First-principles data

| compound | space group | functional | volume of the unit cell [Å³] | number of formula units Z |
|---|---|---|---|---|
| Mg₃Si₄Y₂Zn | Fmmm | r2SCAN-L | 766.8 | 4 |